Calculated properties

crystal, symmetry, case, functional, remark, result
amorphous Ge44Nb32Si24 oxide, -, -, r2SCAN+rVV10, a learned potential made the glass; the cells have voids, harmonic specific heat at 500 K 0.646 J g⁻¹ K⁻¹; harmonic specific heat at 600 K 0.677 J g⁻¹ K⁻¹
LuBrI2, P21/m, +0.75% biaxial strain in the (010) plane, HSE06+D3(BJ), without LO-TO splitting, maximum zone-center phonon frequency (no LO-TO splitting) 167 cm⁻¹
tetragonal AlBiCrO6, P42nm, evaluated at temperature T = 600 K, r²SCAN, -, phonon thermal conductivity in the a direction inside one 100 nm grain 3.6 W m⁻¹ K⁻¹; intragranular κ_lat along the b axis (grain size 100 nm) 3.6 W m⁻¹ K⁻¹; lattice contribution to the thermal conductivity along c within one grain of size 100 nm 3.3 W m⁻¹ K⁻¹
6H-SiC, P63mc, "Si 2p core level, reference: silicon, in space group 227", r²SCAN, -, core-electron binding energy (CEBE) measured from the VB top 99.12 eV; core-level shift (CLS) 0.33 eV; initial-state contribution to the core-level shift -0.49 eV; core-level shift due to final-state effects 0.82 eV
hexagonal AlMnS7Sm3, P63, -, r2SCAN and HSE06, signs depend on the cell's orientation, piezoelectric modulus e14 -0.02 C/m²; piezoelectric modulus e15 0.04 C/m²; piezoelectric modulus e31 0.01 C/m²; piezoelectric modulus e33 -1.38 C/m²
CrVO3, P-1, -, HSE06, -, calculated direct band gap 2.63 eV
trigonal O9Sc4V2, P-3c1, -, r2SCAN+U, -, atomic volume 11.2 Å^3/atom
AgNbWO6, P-31c, -, r²SCAN, -, in-plane (ab) electron effective mass 1.6 m0; electron effective mass m_e* along the c direction 12 m0
orthorhombic CaS4Tm2, Pnma, -, r²SCAN, 4f levels left out, calculated direct band gap 1.92 eV
β-Ga2O3, -, "B–vacancy pair moving on the Ga sublattice, q = -3", r²SCAN, -, migration barrier height along [0 1 0] 2.10 eV; max. E_TS over solute jumps 1.72 eV; upper-bound migration energy E_m parallel to the (2 0 -1) plane 2.98 eV; upper limit of the migration energy for three-dimensional diffusion 3.48 eV
AlIn3Se4, Pm-3m, -, GGA-PBEsol, -, atomic volume 23.4 Å^3/atom
triclinic C22H20F12HgN4P2, P-1, -, r2SCAN+rVV10, -, atomic volume 9.6 Å^3/atom
orthorhombic CdCsTbTe3, Cmcm, evaluated at temperature T = 300 K, r2SCAN+rVV10, -, phonon thermal conductivity in the a direction inside one 100 nm grain 1.2 W m⁻¹ K⁻¹; intragranular κ_lat along the b axis (grain size 100 nm) 0.37 W m⁻¹ K⁻¹; lattice contribution to the thermal conductivity along c within one grain of size 100 nm 0.91 W m⁻¹ K⁻¹
tetragonal Si3Ti4V, I4/mcm, -, r²SCAN, -, imaginary part of the interband dielectric function at 0.5 eV 73; imaginary part of the interband dielectric function at 0.75 eV 53; imaginary part of the interband dielectric function at 1 eV 34; imaginary part of the interband dielectric function at 1.25 eV 27; imaginary part of the interband dielectric function at 1.5 eV 20; imaginary part of the interband dielectric function at 2 eV 17
triclinic Al2Ga3Zn3, P-1, -, r²SCAN, -, Al-site V_zz -1.01 ×10²¹ V/m²; Al-site field-gradient asymmetry parameter 0.26; absolute value of the nuclear quadrupole coupling constant of aluminum 3.59 MHz; highest NQR transition frequency for Al 1.06 MHz
orthorhombic GeO16Pb7, Immm, -, r²SCAN, -, volumetric mass density 9.15 g/cc; formation energy ΔE_cp relative to the most competing phases 41 meV/atom; atomisation energy per atom 3.91 eV/atom